Calculated properties

| compound | symmetry | case | method | remark | result |
|---|---|---|---|---|---|
| AgAlO2 | P63/mmc, no. 194 | Ru_Ag defect, 1 in 8 | PBEsol+DMFT | - | maximum PM-phase persistent d-shell moment 2.942 μB; maximum equal-time d-shell moment 3.083 μB |
| Lu2CrAlO6 | P4/mmm, no. 123 | - | PBEsol+DMFT | not the ground state | maximum PM-phase persistent d-shell moment 2.795 μB; maximum equal-time d-shell moment 2.960 μB |
| Ta2MoCo8Ni | P3m1 | neutral Co vacancy (next to 6 Co, 2 Mo, 1 Ni and 3 Ta), 36-atom cell | PBEsol+DMFT | - | maximum PM-phase persistent d-shell moment 0.775 μB; maximum equal-time d-shell moment 1.800 μB |
| Ta4TiPt3 | Cmmm, no. 65 | - | PBEsol+DMFT | - | maximum PM-phase persistent d-shell moment 0.149 μB; maximum equal-time d-shell moment 1.580 μB; quasiparticle mass enhancement factor m*/m_b 1.042 |
| VSe2H | - | nanosheet | PBEsol+DMFT | - | maximum PM-phase persistent d-shell moment 0.000 μB; maximum equal-time d-shell moment 1.755 μB |
| MnGa4 | R-3m, no. 166 | - | PBEsol+DMFT | - | maximum PM-phase persistent d-shell moment 0.659 μB; maximum equal-time d-shell moment 1.987 μB |
| TiNbCo5Al | P4/mmm | neutral Al-on-Co antisite (next to 8 Co and 4 Nb), 32-atom cell | PBEsol+DMFT | - | maximum PM-phase persistent d-shell moment 0.229 μB; maximum equal-time d-shell moment 1.734 μB |
| BaMg2LaFe | P4/mmm | P4/mmm order | PBEsol+DMFT | - | maximum PM-phase persistent d-shell moment 0.544 μB; maximum equal-time d-shell moment 1.770 μB; quasiparticle mass enhancement factor m*/m_b 1.314 |
| FeB-type TiSi | Pnma | -0.5% biaxial strain in the (001) plane | PBEsol+DMFT | - | maximum PM-phase persistent d-shell moment 0.066 μB; maximum equal-time d-shell moment 1.639 μB; quasiparticle mass enhancement factor m*/m_b 1.138 |
| NbSn2S6 | R-3, no. 148 | - | PBEsol+DMFT | - | maximum PM-phase persistent d-shell moment 0.216 μB; maximum equal-time d-shell moment 1.658 μB; quasiparticle mass enhancement factor m*/m_b 1.124 |
| ZrVB4 | P6/mmm | - | PBEsol+DMFT | - | maximum PM-phase persistent d-shell moment 0.152 μB; maximum equal-time d-shell moment 1.779 μB; quasiparticle mass enhancement factor m*/m_b 1.154 |
| rock-salt InSe | - | vanadium-on-In substitution, 25% V | PBEsol+DMFT | - | maximum PM-phase persistent d-shell moment 3.108 μB; maximum equal-time d-shell moment 3.201 μB |
| TaCo2Al3 | P4/mmm, no. 123 | - | PBEsol+DMFT | - | maximum PM-phase persistent d-shell moment 0.197 μB; maximum equal-time d-shell moment 1.318 μB; quasiparticle mass enhancement factor m*/m_b 1.351 |
| RhGa | Pm-3m | on the lattice of CoGa | PBEsol+DMFT | - | maximum PM-phase persistent d-shell moment 0.000 μB; maximum equal-time d-shell moment 1.129 μB; quasiparticle mass enhancement factor m*/m_b 1.057 |
| Ta2MnCuPt12 | I4/mmm | -1% biaxial strain in the (001) plane | PBEsol+DMFT | - | maximum PM-phase persistent d-shell moment 4.011 μB; maximum equal-time d-shell moment 4.099 μB |
| VAu2Ag6 | C2/m, no. 12 | - | PBEsol+DMFT | not the ground state | maximum PM-phase persistent d-shell moment 3.225 μB; maximum equal-time d-shell moment 3.427 μB |
| CrAu3 | Pm-3m, no. 221 | +2% biaxial strain in the (001) plane, other dimensions held | PBEsol+DMFT | - | maximum PM-phase persistent d-shell moment 4.536 μB; maximum equal-time d-shell moment 4.591 μB |
| LiNiO6I | P312, no. 149 | - | PBEsol+DMFT | - | maximum PM-phase persistent d-shell moment 0.000 μB; maximum equal-time d-shell moment 1.178 μB |
| Cu2FeAlO4 | P-3m1 | (10-10) surface, 9.8 Å film | PBEsol+DMFT | - | maximum PM-phase persistent d-shell moment 4.735 μB; maximum equal-time d-shell moment 4.760 μB |
| Ti3Ta3C4Si2 | P-3m1, no. 164 | neutral Ti_Ta defect (3-fold site), 48-atom cell | PBEsol+DMFT | - | maximum PM-phase persistent d-shell moment 0.081 μB; maximum equal-time d-shell moment 1.562 μB |
| BaRuO4 | I41/amd, no. 141 | on the lattice of CaRuO4 | PBEsol+DMFT | - | maximum PM-phase persistent d-shell moment 1.215 μB; maximum equal-time d-shell moment 1.917 μB |
| C49 TiSi2 | Cmcm, no. 63 | +3% uniaxial strain along [001] | PBEsol+DMFT | - | maximum PM-phase persistent d-shell moment 0.040 μB; maximum equal-time d-shell moment 1.634 μB; quasiparticle mass enhancement factor m*/m_b 1.098 |
| wolframite-type MgWO4 | - | Co_W defect, 12.5% Co | PBEsol+DMFT | - | maximum PM-phase persistent d-shell moment 0.423 μB; maximum equal-time d-shell moment 1.467 μB |
| BaFe4O7 | P63/m, no. 176 | +2.25% uniaxial strain along [1-100] | PBEsol+DMFT | not the ground state | maximum PM-phase persistent d-shell moment 4.724 μB; maximum equal-time d-shell moment 4.749 μB |
| MnP-type PdSn | - | -1.6% uniaxial strain along [010] | PBEsol+DMFT | - | maximum PM-phase persistent d-shell moment 0.007 μB; maximum equal-time d-shell moment 0.707 μB; quasiparticle mass enhancement factor m*/m_b 1.011 |
| NiAuPd3Al | P-6m2, no. 187 | on the lattice of NiAuPd3In | PBEsol+DMFT | - | maximum PM-phase persistent d-shell moment 0.362 μB; maximum equal-time d-shell moment 1.018 μB |
| CaCu2ZnO4 | Pmmm, no. 47 | - | PBEsol+DMFT | - | maximum PM-phase persistent d-shell moment 0.866 μB; maximum equal-time d-shell moment 0.949 μB |
| Ba2SrFeO6 | I4/m, no. 87 | - | PBEsol+DMFT | - | maximum PM-phase persistent d-shell moment 2.665 μB; maximum equal-time d-shell moment 2.960 μB |
| orthorhombic MnAl6 | - | -2.25% uniaxial strain along [001], other dimensions held | PBEsol+DMFT | - | maximum PM-phase persistent d-shell moment 0.256 μB; maximum equal-time d-shell moment 1.871 μB; quasiparticle mass enhancement factor m*/m_b 1.194 |
| PtNi2Ag3O6 | C2/m, no. 12 | (010) surface plane, 4.5 Å film | PBEsol+DMFT | - | maximum PM-phase persistent d-shell moment 1.810 μB; maximum equal-time d-shell moment 1.869 μB |
| BaMn2PSb | I4mm, no. 107 | - | PBEsol+DMFT | - | maximum PM-phase persistent d-shell moment 2.199 μB; maximum equal-time d-shell moment 2.781 μB |
| RuCo4Ga3 | P4/mmm, no. 123 | - | PBEsol+DMFT | - | maximum PM-phase persistent d-shell moment 0.370 μB; maximum equal-time d-shell moment 1.593 μB; quasiparticle mass enhancement factor m*/m_b 1.555 |